| Compound | Space group | Theory | Result |
|---|---|---|---|
| Na2 Np1 O6 U1 | P2_1/c | r²SCAN+U | electrons per atom (filled shells, U 6d) 1.6; band centre from the valence band top (filled shells, U 6d) -3.95 eV; electrons per atom (filled shells, U 5f) 2.6; band centre from the valence band top (filled shells, U 5f) -1.53 eV; electrons per atom (filled shells, Np 6d) 1.6; band centre from the valence band top (filled shells, Np 6d) -3.94 eV |
| Al4 Au2 Sr3 | C2/m | r2SCAN | electrons per atom (filled shells, Au 5d) 9.7; band centre from the Fermi level (filled shells, Au 5d) -4.90 eV; electrons per atom (filled shells, Al 3p) 2.7; band centre from the Fermi level (filled shells, Al 3p) -1.98 eV |
| Bi3SBr7 | P3m1 | r²SCAN+rVV10 | electrons per atom (filled shells, Bi 6s) 2.0; band centre from the valence band top (filled shells, Bi 6s) -9.37 eV; electrons per atom (filled shells, Bi 6p) 2.1; electrons per atom (filled shells, S 3p) 4.6; band centre from the valence band top (filled shells, S 3p) -1.61 eV; electrons per atom (filled shells, Br 4p) 5.3 |
| MnNi4Si | C2/m | r2SCAN | electrons per atom (filled shells, Mn 3d) 5.7; band centre from the Fermi level (filled shells, Mn 3d) -2.97 eV; electrons per atom (filled shells, Ni 3d) 8.9; band centre from the Fermi level (filled shells, Ni 3d) -2.11 eV; electrons per atom (filled shells, Si 3p) 3.2; band centre from the Fermi level (filled shells, Si 3p) -4.93 eV |
| C8H6CdClN3O3S | P2_1 | r²SCAN+rVV10 | electrons per atom (filled shells, Cd 4d) 10; band centre from the valence band top (filled shells, Cd 4d) -6.02 eV; electrons per atom (filled shells, C 2p) 2.8; band centre from the valence band top (filled shells, C 2p) -4.57 eV; electrons per atom (filled shells, O 2p) 4.9; band centre from the valence band top (filled shells, O 2p) -2.67 eV |
| Fe3 Pt12 Zn1 | P4/mmm | r2SCAN | electrons per atom (filled shells, Fe 3d) 6.4; band centre from the Fermi level (filled shells, Fe 3d) -4.14 eV; electrons per atom (filled shells, Pt 5d) 9.0; band centre from the Fermi level (filled shells, Pt 5d) -3.59 eV; electrons per atom (filled shells, Zn 3d) 10; band centre from the Fermi level (filled shells, Zn 3d) -7.11 eV |
| Cu1 Y1 Zr1 | Cmcm | r2SCAN | electrons per atom (filled shells, Y 4d) 2.2; band centre from the Fermi level (filled shells, Y 4d) -1.88 eV; electrons per atom (filled shells, Zr 4d) 3.2; band centre from the Fermi level (filled shells, Zr 4d) -1.55 eV; electrons per atom (filled shells, Cu 3d) 9.7; band centre from the Fermi level (filled shells, Cu 3d) -3.39 eV |
| As1 Ir1 Ni1 O6 | P-31c | r²SCAN+U | electrons per atom (filled shells, As 4p) 1.1; band centre from the Fermi level (filled shells, As 4p) -7.00 eV; electrons per atom (filled shells, O 2p) 4.9; band centre from the Fermi level (filled shells, O 2p) -4.42 eV |
| Co3 Li3 Mn1 O8 | C2/m | r²SCAN+U | electrons per atom (filled shells, Co 3d) 7.2; band centre from the valence band top (filled shells, Co 3d) -2.08 eV; electrons per atom (filled shells, Mn 3d) 4.8; band centre from the valence band top (filled shells, Mn 3d) -4.44 eV; electrons per atom (filled shells, O 2p) 5.0; band centre from the valence band top (filled shells, O 2p) -3.43 eV |
| Cu1 F6 Ga1 Tl1 | C2 | r²SCAN+U | electrons per atom (filled shells, Ga 4s) 0.4; band centre from the valence band top (filled shells, Ga 4s) -6.34 eV; electrons per atom (filled shells, Ga 4p) 0.6; band centre from the valence band top (filled shells, Ga 4p) -4.30 eV; electrons per atom (filled shells, F 2p) 5.6; band centre from the valence band top (filled shells, F 2p) -3.18 eV |
| Al1 Sn2 Y2 | P4/mbm | r2SCAN | electrons per atom (filled shells, Y 4d) 2.2; band centre from the Fermi level (filled shells, Y 4d) -2.30 eV; electrons per atom (filled shells, Al 3p) 2.2; band centre from the Fermi level (filled shells, Al 3p) -3.40 eV; electrons per atom (filled shells, Sn 5s) 1.3; band centre from the Fermi level (filled shells, Sn 5s) -8.25 eV |
| C3 Cr2 N6 | R-3c | r2SCAN | electrons per atom (filled shells, Cr 3d) 4.3; band centre from the valence band top (filled shells, Cr 3d) -2.43 eV; electrons per atom (filled shells, C 2p) 1.9; band centre from the valence band top (filled shells, C 2p) -5.72 eV; electrons per atom (filled shells, N 2p) 3.9; band centre from the valence band top (filled shells, N 2p) -4.62 eV |
| GeNF | Cmc21 | r²SCAN+rVV10 | electrons per atom (filled shells, F 2p) 5.6; band centre from the valence band top (filled shells, F 2p) -3.51 eV |
| C20H30N2O6P2 | P-1 | r²SCAN+rVV10 | electrons per atom (filled shells, O 2p) 4.8; band centre from the valence band top (filled shells, O 2p) -3.40 eV; electrons per atom (filled shells, N 2p) 3.6; band centre from the valence band top (filled shells, N 2p) -2.96 eV |
| Cr1 F5 Sn1 | Immm | r²SCAN+U | electrons per atom (filled shells, F 2p) 5.6; band centre from the valence band top (filled shells, F 2p) -4.45 eV |
| Ca6 Ru1 Sb2 | P-62m | r²SCAN+rVV10 | electrons per atom (filled shells, Ru 4d) 8.3; band centre from the Fermi level (filled shells, Ru 4d) -0.89 eV; electrons per atom (filled shells, Sb 5s) 1.8; band centre from the Fermi level (filled shells, Sb 5s) -9.08 eV; electrons per atom (filled shells, Sb 5p) 4.9; band centre from the Fermi level (filled shells, Sb 5p) -2.21 eV |